Simulation summary

CdPbS₂ [R3m] by DFT (PBE) => volume of the unit cell (hexagonal axes, 12 atoms) 367.2 Å³
Ag₂AuSb [P6̄m2] by DFT (PBE) => volume of the unit cell (Z = 1) 82.56 Å³
Ta₂CN [P6̄m2] by DFT (r2SCAN) => volume of the unit cell (Z = 1) 44.59 Å³, volume per atom 11.15 Å³
Al₂ScLa₃H₁₈ [P3̄] by DFT (r2SCAN) => volume of the unit cell (24 atoms) 236.9 Å³
Ca3Ga [Fm-3m] by DFT (PBEsol) => volume of the unit cell (16 atoms) 466.3 Å³
AuKSe₂ [P4/mbm] by DFT (r2SCAN) => volume of the unit cell (Z = 2) 223.4 Å³, volume per atom 27.93 Å³
Au₂Nb₃ [I4/mmm] by r2SCAN+SOC => volume of the unit cell 176.3 Å³, number of formula units Z 2
Bi₄Sn₃Ba₃ [C2/m] by DFT (r2SCAN) => volume of the unit cell (20 atoms) 757.4 Å³
Na₅Nd₄CuB₆O₁₈ [Cm] by DFT (r2SCAN) => volume of the unit cell 817.4 Å³, number of formula units Z 2
CuCo₂Y₃ [P4/mmm] by DFT (r2SCAN) => volume of the unit cell (6 atoms) 119.8 Å³
AlGa₂ScO₆ [R3] by SevenNet-l3i5+D3(BJ) (machine-learned potential) => volume of the unit cell (hexagonal axes, Z = 3) 298.2 Å³, volume per atom 9.942 Å³
V₂MnP₄O₁₄ [P1̄] by PBE+U => volume of the unit cell (21 atoms) 258.5 Å³